Computed values

When ScGeSi (Cmcm, No. 63) is calculated with r2SCAN meta-GGA, the stiffness coefficient c44 is 73.4 GPa, the stiffness coefficient c55 is 99.7 GPa and the stiffness coefficient c66 is 68.5 GPa.